Simulation summary

crystal; theory; conventional cell volume [Å³]; number of atoms in the cell; volume per atom [Å³]
orthorhombic SrGe2; r²SCAN; 648.7; 24; 27.03